First-principles data

formula & space group & case & theory & remark & result & experiment \\
\hline
orthorhombic Ca$_{4}$Pd$_{3}$Cu & Pmm2 & - & r2SCAN & - & energy of formation -0.6 eV per atom & - \\
monoclinic W$_{2}$NCl$_{9}$ & P2$_{1}$/c & Co at an interstitial site & r2SCAN+rVV10, against HSE06's band edges & - & defect's donor level, below the conduction-band bottom 0.21 eV; defect's deepest level, from the nearer band edge 0.87 eV & - \\
tetragonal Sc$_{2}$MgPt$_{4}$In & P4/mmm & - & r2SCAN & - & field gradient Vzz (Mg) 0.23 ×10²¹ V/m²; field gradient's asymmetry (Mg) 0.00; quadrupole coupling size (Mg) 1.10 MHz; highest NQR line (Mg) 0.331 MHz; field gradient Vzz (In) -0.50 ×10²¹ V/m²; field gradient's asymmetry (In) 0.00 & - \\
tetragonal PbB$_{2}$Se$_{4}$ & I422 & - & LDA & - & theoretical widest gap near the Fermi level 1.639 eV; theoretical gap between filled and empty levels 1.639 eV & - \\
cubic NbRuMo$_{2}$ & F-43m & - & PBEsol & doubtful & mean Fermi velocity 3.312 10⁵ m/s & - \\
orthorhombic Y$_{2}$ZnAl$_{2}$ & Immm & - & r2SCAN & - & states at the Fermi level 0.63 per eV per atom & - \\
monoclinic FeCo$_{3}$Pd$_{2}$ & P2/m & at the lattice parameters of FeCo$_{3}$Ni$_{2}$ & r2SCAN & - & density of states within about 0.2 eV of the Fermi level 0.655 states/eV per atom; spin polarisation near the Fermi level -64.45 %; largest spin moment on one atom 2.910 μB & - \\
hexagonal Hf$_{5}$Sn$_{3}$ & P6$_{3}$/mcm & - & PBEsol & - & lattice constant a 8.344 Å; lattice constant c 5.652 Å & a = 8.39 Å (Mn5Si3 type) \\
MgDy2S3 & P-3m1 & - & PET-OMat-S (machine-learned potential) & - & lowest optical phonon at the zone centre (negative if imaginary) 94.16 cm⁻¹ & - \\
amorphous Se-Ge-Te (25 at.% Ge and 12 at.% Te, balance Se) & - & - & r2SCAN+rVV10 & a learned potential made the glass; this method failed its lab check; its conductivities tend to be low & Allen-Feldman thermal conductivity (100 K) 0.121 W/(m K); Allen-Feldman thermal conductivity (150 K) 0.128 W/(m K); Allen-Feldman thermal conductivity (200 K) 0.132 W/(m K); Allen-Feldman thermal conductivity (250 K) 0.134 W/(m K); Allen-Feldman thermal conductivity (400 K) 0.136 W/(m K); Allen-Feldman thermal conductivity (500 K) 0.136 W/(m K) & - \\
Cr3C2 & Cmcm & +2.4% uniaxial strain along [010], other dimensions held & HSE12 & - & theoretical band gap 0.0 eV & unstrained Cr3C2 (Pnma): band gap = 0 eV (metallic, no gap) \\
FeNi3 & I4/mmm & - & PBEsol & - & plasma energy (carriers by spin, majority) 5.1 eV; states at Fermi level (carriers by spin, majority) 0.16 per eV per atom; electron phonon coupling lambda (carriers by spin, majority) 0.059; transport electron phonon coupling (carriers by spin, majority) 0.057; plasma energy (carriers by spin, minority) 2.5 eV; states at Fermi level (carriers by spin, minority) 1.15 per eV per atom & - \\
monoclinic C$_{12}$H$_{10}$Na$_{2}$O$_{6}$P$_{2}$ & C2/c & - & r2SCAN+rVV10 & - & bulk modulus 28 GPa & - \\
triclinic Ni$_{6}$OF$_{11}$ & P1 & - & r2SCAN+U & - & mean Bader charge (Ni) 1.51 e; mean Bader charge (O) -0.78 e; mean Bader charge (F) -0.75 e & - \\
monoclinic InAl$_{2}$P$_{3}$ & Cc & - & r2SCAN & - & energy above hull 3 meV/atom; cohesive energy 3.91 eV/atom; density 3.28 g/cm³ & - \\
monoclinic TiNbMoN$_{3}$ & Cm & - & r2SCAN & - & theoretical band gap 0.0 eV & - \\
orthorhombic Hf$_{6}$CuC$_{4}$ & Cmcm & - & r2SCAN & - & resistivity times mean free path along worst axis 44.3 ×10⁻¹⁶ Ω m² & - \\
CaS(100) with a ScGe$_{2}$(021) overlayer & - & - & r2SCAN+rVV10 with HSE06 band edges & this method failed a lab check: a barrier's change between two metals on one substrate & electron barrier 1.61 eV; hole barrier 1.78 eV & - \\
orthorhombic ZrVO$_{2}$Cl$_{2}$ & Pmm2 & - & r2SCAN+U+rVV10 & - & largest spin moment within a sphere 2.17 μB & - \\
tetragonal Cu$_{2}$MgSiSe$_{4}$ & I-42m & - & r2SCAN & - & electronic permittivity 7.19; ionic permittivity 2.05; refractive index 2.68; birefringence 0.135; reflectance below the gap 0.209; electronic polarisability 28.2 Å³ per formula unit & - \\
CaPtSn4 & P21/m & - & r2SCAN & - & nearest neighbours (Pt–Sn) 2.72 Å; nearest neighbours (Sn–Sn) 3.07 Å; nearest neighbours (Ca–Sn) 3.25 Å & - \\
BeNiGe2O6 & C2/c & - & r2SCAN+U & - & energy of formation -2.0 eV per atom & - \\
rhombohedral Sr$_{3}$EuRhO$_{6}$ & R-3c & - & r2SCAN & - & electron mass (along c) 22 m_e & - \\
Ba2LaTaO6 & C2/m & - & ωB97X & - & theoretical smallest direct gap 10.32 eV & - \\